DFT results

Compound & Symmetry & Method & MLIP ratio of the top to the bottom of the first phonon gap (1 if gapless) & Zero-point vibrational energy (ZPVE) from a machine-learning interatomic potential [meV/atom] & Harmonic lattice entropy at 298 K from ML force field phonons [J/(mol K)] \\
\hline
Sn2NbSiS6 & P1 & PET-MAD, harmonic, on a structure that the potential relaxed and DFT didn't & 1.02 & 39.8 & 320 \\
B$_4$CN$_2$ & Imma & a learned potential, harmonic, on a structure that the potential relaxed and DFT didn't & 1 & 145.7 & 31.5 \\
Ba2La2NbAs5 & Pmc21 & PET-MAD, harmonic, on a structure that the potential relaxed and DFT didn't & 1.08 & 23.0 & 410 \\
Cu$_3$ScO$_3$ & P2/c & PET-MAD, harmonic, on a structure that the potential relaxed and DFT didn't & 1 & 54.6 & 185.5 \\